Simulation summary

formula  space group  theory  unit cell volume (Z = 1) [Å³]
BiIn2Te  No. 123  DFT-PBEsol  117.9